Calculated properties

According to r2SCAN meta-GGA, Ti3TaAl2N2 (P3m1) has a minimum titanium–nitrogen bond distance d_min of 2.07 Å, a minimum tantalum–nitrogen bond distance d_min of 2.17 Å and a minimum titanium–aluminum bond distance d_min of 2.81 Å.
At the rev-vdW-DF2 level, monoclinic NbTe₂ shows a density ρ of 7.35 g/cc, an E_compound − E_competing phases of -53 meV per atom and an electronic density of states at the Fermi level N(EF) of 0.40 per eV per atom. In the lab, it shows a density of 7.6 g/cm³.
At the r2SCAN meta-GGA level, Y₅Ge₃ (P6₃/mcm, No. 193) shows a bulk modulus K of 74 GPa.
At the r²SCAN+rVV10 level, the (011̄20) surface plane of ordered Cd₀.₈Zn₀.₂Te (R3m, No. 160) (terminated by Cd₄ZnTe₅ over Cd₄ZnTe₅, from the bulk band edges) shows a surface ionization energy of 5.40 eV.
According to r2SCAN meta-GGA, VHfO₄ (Cmmm, No. 65) has a maximum on-site magnetic moment of 0.82 μB, a saturation magnetic polarisation Js of 0.00 T and a magnetic energy difference ΔE = E_other − EFM (lowest-energy other order) of -1 meV per magnetic atom.
At the r2SCAN meta-GGA level, ordered K₂CdSn₀.₅Ge₀.₅ (Amm2, No. 38) shows a bulk modulus K of 16 GPa.
At the r2SCAN meta-GGA level, AlLuC (P2₁/m, No. 11) shows a unit-cell edge length a of 3.334 Å, a b-axis length of 4.887 Å, a lattice constant c of 5.887 Å, a density ρ of 7.725 g/cc, an avg. NN distance rNN of 2.157 Å and an average nearest-neighbor distance around Al (CN = 2) of 2.050 Å.
At the r2SCAN meta-GGA level, Rh₆BaGe₄ (P6̄m2, No. 187) shows an average net Bader charge per Ba atom of 1.19 e, an average net Bader charge per Rh atom of -0.38 e and an average net Bader charge per Ge atom of 0.27 e.